{"formula": "YSc₄Mg₂", "sg": "Cmmm, #65", "xc": "r²SCAN", "resistivity times mean free path along worst axis [×10⁻¹⁶ Ω m²]": 61.1}
{"formula": "Ca₂FeAl₂Si₄BO₁₆", "sg": "P1̄, #2", "xc": "r²SCAN+U", "electrons per atom (filled shells, Fe 3d)": 5.6, "band centre from the valence band top (filled shells, Fe 3d) [eV]": -7.11, "electrons per atom (filled shells, Al 3p)": 0.7, "band centre from the valence band top (filled shells, Al 3p) [eV]": -4.74, "electrons per atom (filled shells, Si 3p)": 0.9, "band centre from the valence band top (filled shells, Si 3p) [eV]": -5.65}
{"formula": "skutterudite IrAs₃ (100) covered by L12 NbRh₃ (100)", "xc": "r²SCAN+rVV10", "remark": "this method failed a lab check: work of separation", "work of separation [J/m²]": 3.24}
{"formula": "BaMo4O8(PO4)2", "sg": "I-42m", "case": "holes", "xc": "HSE06 + SOC", "Seebeck coefficient at 300 K (doping 1e+18 per cm³) [μV/K]": 674, "Seebeck coefficient at 300 K (doping 1e+19 per cm³) [μV/K]": 476, "Seebeck coefficient at 300 K (doping 1e+20 per cm³) [μV/K]": 279, "Seebeck coefficient at 300 K (doping 1e+21 per cm³) [μV/K]": 101}
{"formula": "Ca₂MgRhO₆", "sg": "P2₁/c, #14", "xc": "r²SCAN", "field gradient Vzz (Ca) [×10²¹ V/m²]": -2.04, "field gradient's asymmetry (Ca)": 0.23, "quadrupole coupling size (Ca) [MHz]": 2.01, "highest NQR line (Ca) [MHz]": 0.428, "field gradient Vzz (Mg) [×10²¹ V/m²]": -0.33, "field gradient's asymmetry (Mg)": 0.46}
{"formula": "CaNbGe", "sg": "P4/nmm, #129", "xc": "r²SCAN", "states at the Fermi level [per eV per atom]": 0.53}
{"formula": "TaCu₅", "sg": "P6̄2m, #189", "case": "+3% uniaxial strain parallel to [0001]", "xc": "TM", "density of states within about 0.2 eV of the Fermi level [states/eV per atom]": 0.393}
{"formula": "α-quartz SiO₂", "sg": "P3₂21, #154", "case": "Zr_Si-Cuᵢ pair", "xc": "HSE06", "net spin moment (charge +2) [μB]": 1, "net spin moment (charge +1) [μB]": 0}
{"formula": "Hf2CSb", "sg": "R-3m", "xc": "r²SCAN", "field gradient Vzz (Hf) [×10²¹ V/m²]": 5.27, "field gradient's asymmetry (Hf)": 0.00, "quadrupole coupling size (Hf) [MHz]": 429, "highest NQR line (Hf) [MHz]": 92.0, "field gradient Vzz (C) [×10²¹ V/m²]": 0.09, "field gradient's asymmetry (C)": 0.00}
{"formula": "NdMnSbO", "sg": "P4/nmm, #129", "xc": "r²SCAN", "rms displacement along one axis at 0 K (Nd) [Å]": 0.034, "rms displacement along one axis at 0 K (Mn) [Å]": 0.048, "rms displacement along one axis at 0 K (Sb) [Å]": 0.039, "rms displacement along one axis at 0 K (O) [Å]": 0.056}
{"formula": "Zr₄Ga₃", "sg": "P6/mmm, #191", "xc": "r²SCAN", "unscreened plasma energy of free electrons [eV]": 4.09, "least unscreened plasma energy over polarisations [eV]": 3.29, "lowest plasmon [eV]": 16.23, "sunlight absorbed by an opaque piece [%]": 41, "daylight through a 10 nm film [%]": 19, "width of hyperbolic range [eV]": 0.00}
{"formula": "Mn₂Bi₃", "sg": "R3̄c, #167", "xc": "r²SCAN", "nearest neighbours (Mn–Bi) [Å]": 2.80}
{"formula": "In₂Al₂NP₃", "sg": "Amm2, #38", "xc": "HISS", "calculated smallest direct gap [eV]": 0.500}
{"formula": "Cs3Bi2P3S12", "sg": "P21/c", "xc": "r²SCAN+rVV10", "energy above hull [meV/atom]": 0.0, "cohesive energy [eV/atom]": 3.53, "density [g/cm³]": 3.81, "formation energy with spin-orbit coupling [eV/atom]": -0.749}
{"formula": "PdGeS", "sg": "Pca2₁, #29", "xc": "HSE06 + SOC", "undoped conductivity over relaxation time (a, 300 K) [×10¹⁸ per Ω m s]": 0.00040, "undoped conductivity over relaxation time (a, 600 K) [×10¹⁸ per Ω m s]": 0.10, "undoped conductivity over relaxation time (a, 900 K) [×10¹⁸ per Ω m s]": 0.82, "undoped conductivity over relaxation time (b, 300 K) [×10¹⁸ per Ω m s]": 0.00034, "undoped conductivity over relaxation time (b, 600 K) [×10¹⁸ per Ω m s]": 0.087, "undoped conductivity over relaxation time (b, 900 K) [×10¹⁸ per Ω m s]": 0.74}
{"formula": "(AlₓCo₁₋ₓ)₂O₃ (x = 0.625)", "sg": "R3̄c, #167", "case": "random solid solution", "xc": "r²SCAN", "energy of formation [eV per atom]": -2.54}
{"formula": "BaGaSn", "sg": "P6̄m2, #187", "xc": "r²SCAN", "mean Bader charge (Ba) [e]": 1.22, "mean Bader charge (Ga) [e]": -0.50, "mean Bader charge (Sn) [e]": -0.72}
{"formula": "PbTe₂", "sg": "Pnnm, #58", "xc": "HSE06", "calculated band gap [eV]": 0.64}
{"formula": "rock-salt EuO", "xc": "rVV10", "spin moment of Eu [μB]": 6.54, "measured": "ordered moment = 6.9 μB (rock salt, for Eu)"}
{"formula": "KFeS₃", "sg": "R3̄m, #166", "xc": "PBEsol", "energy of formation [eV per atom]": -0.59}
{"formula": "Cs₂KCdF₅", "sg": "Immm, #71", "xc": "r²SCAN", "field gradient Vzz (Cs) [×10²¹ V/m²]": -13.2, "field gradient's asymmetry (Cs)": 0.01, "quadrupole coupling size (Cs) [MHz]": 1.09, "highest NQR line (Cs) [MHz]": 0.234, "field gradient Vzz (K) [×10²¹ V/m²]": 1.59, "field gradient's asymmetry (K)": 0.76}
{"formula": "Ca₂IrCdN", "sg": "P4/mmm, #123", "xc": "r²SCAN", "interband ε2 (0.5 eV)": 47, "interband ε2 (0.75 eV)": 46, "interband ε2 (1 eV)": 25, "interband ε2 (1.25 eV)": 23, "interband ε2 (1.5 eV)": 21, "interband ε2 (2 eV)": 11}
{"formula": "CuSc₂TeO₆", "sg": "P1̄, #2", "xc": "r²SCAN+rVV10", "energy of formation [eV per atom]": -2.40}
{"formula": "C10H6S2", "sg": "P-1", "case": "at 1 GPa", "xc": "r²SCANh", "calculated smallest direct gap [eV]": 3.211}
{"formula": "TmHfF₇", "sg": "P2₁, #4", "xc": "r²SCAN", "mean electron mass [electron masses]": 2.50}
{"formula": "C₁₄H₁₄Br₂N₄Pb", "sg": "P2/c, #13", "xc": "r²SCAN+rVV10", "nearest neighbours (C–H) [Å]": 1.08, "nearest neighbours (C–N) [Å]": 1.29, "nearest neighbours (C–C) [Å]": 1.38, "nearest neighbours (Pb–N) [Å]": 2.67, "nearest neighbours (H–Br) [Å]": 2.75}
{"formula": "ZnIn₂TiO₆", "sg": "R3, #146", "xc": "r²SCAN + SOC", "valence spin splitting [meV]": 8, "conduction spin splitting [meV]": 0.00}
{"formula": "CuZnFe₄O₈", "sg": "R3m, #160", "xc": "r²SCAN+U", "energy of formation [eV per atom]": -1.54}
{"formula": "ZrRhGa", "sg": "P6̄2m, #189", "xc": "vdW-DF-cx", "energy of formation [eV per atom]": -0.85}
{"formula": "monoclinic As₂S₃ (010) covered by orthorhombic MoP₂ (111)", "xc": "r²SCAN+rVV10", "remark": "this method failed a lab check: work of separation", "work of separation [J/m²]": 0.76}
{"formula": "DyPt₃B", "sg": "P4mm, #99", "xc": "HSE06", "undoped conductivity over relaxation time (300 K) [×10¹⁸ per Ω m s]": 430, "undoped conductivity over relaxation time (600 K) [×10¹⁸ per Ω m s]": 430, "undoped conductivity over relaxation time (900 K) [×10¹⁸ per Ω m s]": 430}
{"formula": "InGa₂BSb₄", "sg": "R3m, #160", "xc": "r²SCAN", "density of states within about 0.2 eV of the Fermi level [states/eV per atom]": 0.059, "shear modulus (Hill average) [GPa]": 31.66, "Young's modulus (Hill average) [GPa]": 79.82, "elastic constant C11 [GPa]": 95.21, "elastic constant C12 [GPa]": 34.92, "elastic constant C13 [GPa]": 28.85}